{"compound": "LiV2O4", "space_group": "Fd-3m", "method": "DFT-PBEsol", "total spin moment [μB per formula unit]": 2.57}